{"compound": "YSc4Ga5", "space_group": "P4/mmm", "method": "r²SCAN", "spectral width of the indefinite-permittivity range [eV]": 0.00, "average interband ε₂ between 800 and 2500 nm": 29}
{"compound": "film of cubic BeSe(110) on monoclinic GdTaO4(001)", "method": "r2SCAN+rVV10", "interfacial work of separation [J/m2]": 1.15, "minimum distance across the interface d_min [angstrom]": 1.50, "interface dipole potential [eV]": 0.46}
{"compound": "SrHoInCl6", "space_group": "P-31c, no. 163", "method": "HSE06", "remark": "4f levels left out", "calculated min. direct gap [eV]": 4.55}
{"compound": "Fe4Ni3", "space_group": "I4/mmm, no. 139", "method": "r²SCAN", "PDOS(EF) of iron 3d orbitals per eV per atom of Fe": 0.68, "PDOS(EF) of nickel 3d orbitals per eV per atom of Ni": 0.99}
{"compound": "ScTiSbO6", "space_group": "P-31c", "system": "Ti on Sc's site", "method": "r2SCAN with HSE06 band edges", "luminescence band width at 300 K for capture of a hole by the defect with charge 0 [eV]": 0.59}
{"compound": "SiGe", "space_group": "P-6m2, no. 187", "method": "Tersoff (force field)", "lowest optical phonon frequency at Γ (imaginary shown as negative) [1/cm]": 84.63}
{"compound": "BaHgSn", "space_group": "P63/mmc, no. 194", "method": "r2SCAN + SOC", "remark": "The undoped crystal's own electrons and holes change the coefficient by 10 μV/K or more up to 10²⁰ per cm³ at 300 K, up to 10²⁰ at 600 K and up to 10²⁰ at 900 K, and the second set's often at heavier doping and lower temperature too. Those values, of which some even have their sign reversed, hang on the overlap, and on giving electrons and holes the same relaxation time. r2SCAN can close a real gap", "intrinsic a-axis thermopower at 300 K [μV K⁻¹]": 2, "intrinsic a-axis thermopower at 600 K [μV K⁻¹]": -17, "intrinsic a-axis thermopower at 900 K [μV K⁻¹]": -32, "Seebeck tensor component Scc at 300 K without doping [μV K⁻¹]": -19, "Seebeck tensor component Scc at 600 K without doping [μV K⁻¹]": -52, "Seebeck tensor component Scc at 900 K without doping [μV K⁻¹]": -82}
{"compound": "Re2SSe3", "space_group": "P-3m1", "method": "r2SCAN+rVV10", "lowest optical phonon frequency at Γ (imaginary shown as negative) [1/cm]": -246.1}
{"compound": "Zr5SbAs2", "space_group": "I4/mcm, no. 140", "method": "r²SCAN", "volume-normalized absorption cross section of a small nanosphere in water (400–700 nm) [μm²/μm³]": 17, "volume-normalized absorption cross section of a small nanosphere in water (700–1350 nm) [μm²/μm³]": 5.2}
{"compound": "CrZr3S6", "space_group": "R-3", "method": "r²SCAN", "largest local spin moment inside an integration sphere [Bohr magnetons]": 3.39}
{"compound": "Rh2SnGe", "space_group": "Pmmn, no. 59", "system": "119Sn Mössbauer effect", "method": "r²SCAN", "Sn Mössbauer shift δ (w.r.t. CaSnO3 or SnO2) [mm/s]": 1.78, "nuclear quadrupole splitting of Sn [mm/s]": 0.94, "principal component of the electric field gradient at the tin site [×10²¹ V/m²]": -9.94, "Sn quadrupolar asymmetry parameter ηQ": 0.97}
{"compound": "Tm2Fe2Si2C", "space_group": "C2/m, no. 12", "method": "r²SCAN", "modulus of rigidity [GPa]": 82.4, "tensile modulus [GPa]": 199, "Poisson ratio": 0.21, "crystallographic density Dx [g/cm^3]": 8.19, "modulus of hydrostatic compression [GPa]": 112, "Ranganathan–Ostoja-Starzewski anisotropy index": 0.42}
{"compound": "RbThTcN4", "space_group": "P21/m, no. 11", "method": "r²SCAN", "energy spacing of the two uppermost valence bands [eV]": 0.00}
{"compound": "CaFeSi3", "space_group": "I4mm, no. 107", "method": "r²SCAN", "electronic density of states at the Fermi level N(EF) [per eV per atom]": 0.50}
{"compound": "MnCrS4", "space_group": "C2/m", "method": "r2SCAN + SOC", "Cr orbital moment for magnetization along the b axis [Bohr magnetons]": -0.022}
{"compound": "Cu2FeGeSe4", "space_group": "I-42m, no. 121", "method": "r²SCAN", "me* in the ab plane [m_e]": 1.0, "electron effective mass along [001] [m_e]": 8.1}